First-principles data

Q: What does DFT (LDA) give for MnRu3Ga2 (P-3m1, No. 164)?
A: The mean atomic volume is 12.8 A^3/atom.

Task: estimate the MACE-MPA-0 (machine-learned potential) result for Ti3Ru4Ta (Pmmm).
Answer: lowest zone-center optical phonon frequency (negative if imaginary) 85.87 cm-1

Task: estimate the DFT (PBEsol) result for Ba4Hg (I4/m) (on the lattice of Ba4Zn).
Answer: lowest zone-center optical phonon frequency (negative if imaginary) 47.44 cm-1

Q: What does r²SCAN+U+rVV10 shifted to the HSE06 gap give for MnIn2SnCl6 (R-3, No. 148)?
A: The refractive index in the long-wavelength limit is 2.11, the optical dielectric constant is 4.43, the n at 589 nm is 2.20, the long-wavelength birefringence is 0.047, the birefringence (λ = 589 nm) is 0.046 and the ν_d is 15.

Q: What does DFT (r2SCAN) give for MgAgGa (P-6m2, No. 187)?
A: The wavelength of the reflectance dip is 710 nm and the dip reflectance is 58 %.

Task: estimate the vdW-DF3-opt2 result for TaV (Pm-3m, No. 221) (1/1 superlattice).
Answer: DOS within ~0.4 eV of E_F 1.605 states/eV per atom

Q: What does DFT (LDA) give for tetragonal Pt2Si ([110]–[001] shear strain: +5.4%)?
A: The DOS within ~0.2 eV of E_F is 0.245 states/eV per atom, the average Fermi velocity is 10.46 10⁵ m/s, the energy relative to the unstrained structure is 8.933 meV/atom and the shear stress τ is 3.565 GPa.

Q: What does r²SCAN+rVV10 with HSE06 band edges give for a bilayer with PtO2 on top of SnS2 (remark: this method failed a lab check: barrier for holes)?
A: The ΔE_v (bottom layer relative to the top layer) is 0.782 eV.